NbS2/ML WSe2; r2SCAN+rVV10 with HSE06 band edges (remark: this method failed a lab check: a barrier's change between two contacts, against spectra); n-type Schottky barrier 1.906 eV; p-type Schottky barrier -0.157 eV
NiO(100) contacted by NdCd(100); r2SCAN+rVV10 with HSE06 band edges (remark: this method failed a lab check: a barrier's change between two metals on one substrate; 4f levels left out); n-type Schottky barrier 2.38 eV; p-type Schottky barrier 2.25 eV